{"formula": "Ti3N2", "sg": "R-3c, No. 167", "case": "(01-15) facet", "xc": "DFT (PBEsol)", "WF [eV]": 3.29}
{"formula": "Cu7Al3", "sg": "C2/m, No. 12", "case": "(110) facet, 14.3 Å thick", "xc": "DFT (PBEsol)", "remark": "doubtful: the cells may differ in a second way, such as a distortion that only some of them made, so their differences needn't come from the stated change", "WF [eV]": 4.68}
{"formula": "HoNiAl", "sg": "P-62m", "case": "(10-10) surface, ending in Ho over Ni", "xc": "r2SCAN meta-GGA", "WF [eV]": 3.10}
{"formula": "NaZnSb2", "sg": "Pmmn", "case": "(103) surface", "xc": "r2SCAN+rVV10", "WF [eV]": 4.41}
{"formula": "Mg5Rh6Ge", "sg": "Immm, No. 71", "case": "(123) facet", "xc": "r2SCAN meta-GGA", "WF [eV]": 4.34}
{"formula": "L21 Co2FeSi", "case": "(210) facet", "xc": "r2SCAN meta-GGA", "WF [eV]": 4.45}
{"formula": "epsilon-copper(I) antimonide", "sg": "Pmmn, No. 59", "case": "(001) facet", "xc": "r2SCAN meta-GGA", "WF [eV]": 4.56}
{"formula": "Tb2Cu2In", "sg": "P4/mbm, No. 127", "case": "(110) facet, outermost layer a half-occupied layer of Tb, subsurface 2 In", "xc": "r2SCAN meta-GGA", "WF [eV]": 3.85}
{"formula": "ZrNb2Mo2", "case": "(001) surface slab, ≈9-Å-thick layer with the outermost Mo substituted by W, indices in the ordered crystal's lattice basis", "xc": "DFT (PBEsol)", "WF [eV]": 4.59}
{"formula": "BaHg2Sn2", "sg": "P4/nmm, No. 129", "case": "(001) facet", "xc": "r2SCAN meta-GGA", "WF [eV]": 4.09}
{"formula": "Nb4VSi3", "sg": "I4/mcm", "case": "(101) surface, ending in Nb over Si", "xc": "r2SCAN meta-GGA", "WF [eV]": 4.02}
{"formula": "ScNb4C4", "sg": "C2/m", "case": "(31-2) surface", "xc": "r2SCAN meta-GGA", "WF [eV]": 3.82}
{"formula": "Sr3Zn3In", "sg": "Cmcm, No. 63", "case": "(001) facet, outermost layer a half-occupied layer of SrZn, subsurface Sr", "xc": "r2SCAN meta-GGA", "WF [eV]": 2.92}
{"formula": "Ti2PSe2", "case": "2D slab, parallel-stacked bilayer, Se on top of P", "xc": "r2SCAN meta-GGA", "WF [eV]": 5.44}
{"formula": "DyAgTe2", "sg": "P-42_1m, No. 113", "case": "(100) facet, 3.5 Å thick", "xc": "PBEsol+SOC", "WF [eV]": 4.96}
{"formula": "Ge2Te3", "sg": "P-31m, No. 162", "case": "(10-12) facet", "xc": "r2SCAN+rVV10", "WF [eV]": 4.80}
{"formula": "FeCoB", "sg": "Fmmm, No. 69", "case": "(301) facet", "xc": "DFT (PBEsol)", "WF [eV]": 4.95}
{"formula": "Heusler Rh2MnGe", "sg": "Fm-3m", "case": "(331) surface", "xc": "r2SCAN meta-GGA", "WF [eV]": 4.37}
{"formula": "HfRhAl", "sg": "Pnma, No. 62", "case": "(001) facet, 11.2 Å thick", "xc": "r2SCAN meta-GGA", "WF [eV]": 3.87}
{"formula": "La6In2CO", "sg": "Fm-3m", "case": "(111) surface, ending in half a plane of O over La3In", "xc": "r2SCAN meta-GGA", "WF [eV]": 3.14}
{"formula": "monoclinic Cr3S4", "case": "(001) facet, outermost layer a half-occupied layer of Cr, subsurface S", "xc": "r2SCAN meta-GGA", "WF [eV]": 4.66}
{"formula": "scandium monoarsenide", "sg": "P6_3/mmc, No. 194", "case": "(20-21) facet", "xc": "r2SCAN meta-GGA", "WF [eV]": 4.01}
{"formula": "Ti2VIr", "sg": "Ama2", "case": "(100) surface, ending in TiVIr over Ti", "xc": "r2SCAN meta-GGA", "WF [eV]": 4.46}
{"formula": "Zn2SnSb2", "sg": "C2/m, No. 12", "case": "(911) facet", "xc": "r2SCAN+rVV10", "WF [eV]": 4.92}
{"formula": "Sr2PdCuAs2", "sg": "P-6m2", "case": "(11-20) surface, 8.4 Å film", "xc": "HSEsol", "WF [eV]": 3.85}
{"formula": "gamma-MoC", "sg": "P-6m2", "case": "(11-20) surface", "xc": "r2SCAN meta-GGA", "WF [eV]": 4.22, "experiment": "MoC (phase not stated): work function = 3.8 eV"}
{"formula": "PdGe2", "sg": "Pnnm", "case": "(101) surface", "xc": "r2SCAN meta-GGA", "WF [eV]": 4.64}
{"formula": "TiNb4Te8", "sg": "P6_3/mmc, No. 194", "case": "(0001) facet", "xc": "r2SCAN meta-GGA", "WF [eV]": 3.73}
{"formula": "Ta5W4", "sg": "I4/mmm, No. 139", "case": "(112) facet", "xc": "r2SCAN meta-GGA", "WF [eV]": 4.55}
{"formula": "Au2SnSb", "sg": "R3m, No. 160", "case": "(11-20) facet, 8.3 Å thick", "xc": "vdW-DF-cx", "WF [eV]": 4.26}
{"formula": "LiFe2Ru6Al3", "sg": "Immm, No. 71", "case": "(121) facet", "xc": "r2SCAN meta-GGA", "WF [eV]": 4.15}
{"formula": "Pt3Ge", "sg": "I4/mcm, No. 140", "case": "(101) facet, outermost layer Pt, subsurface PtGe", "xc": "r2SCAN meta-GGA", "WF [eV]": 5.31}